At the DFT-r2SCAN level, LaPdGe (space group P63/mmc) shows a volume of the conventional unit cell of 138.9 Å³ and a number of formula units Z of 2.